Simulation summary

| Crystal | Space group | System | Method | Cubic anharmonicity of the forces at classical thermal amplitudes as a percentage of the harmonic term | Four-phonon percentage of the total scattering rate of heat-carrying phonons | Wave-like tunneling share of κL in percent |
|---|---|---|---|---|---|---|
| orthorhombic dysprosium manganite | - | at 600 K | r2SCAN+U | 21 | 12 | 21 |
| BaGdCl5 | C2/c | at 300 K | r2SCAN+rVV10 | 19 | 20 | 28 |
| Mg2Rh3O8 | C2/m | at 600 K | r²SCAN | 24 | 7 | 8 |
| Ba2FeRuO6 | No. 225 | at 600 K | r2SCAN+U | 23 | 12 | 18 |
| scheelite SrWO4 | I41/a | at 600 K | r²SCAN | 20 | 12 | 21 |
| Hg2GeSiP4 | I-4 | at 600 K | r²SCAN | 25 | 33 | 9 |
| MoAl12 | No. 204 | at 600 K | r²SCAN | 26 | 12 | 20 |
| Sc3AsTe3 | P21/m | at 600 K | r2SCAN+rVV10 | 26 | 9 | 8 |
| ordered Sc2Se0.5S2.5 | No. 12 | at 600 K | r²SCAN | 27 | 11 | 11 |
| PdPt4S8 | No. 166 | at 300 K | r²SCAN | 16 | 16 | 11 |
| Ca3BiN | P63/mmc | at 300 K | r2SCAN+rVV10 | 15 | 12 | 3 |
| CoInGaO4 | No. 74 | at 600 K | r2SCAN+U | 24 | 9 | 5 |